fcc Cu(100) deposited on wurtzite-stannite Cu2MgSiS4(010) was studied in r2SCAN+rVV10 (remark: this method failed a lab check: work of separation), where its interfacial work of separation equals 1.15 J m⁻².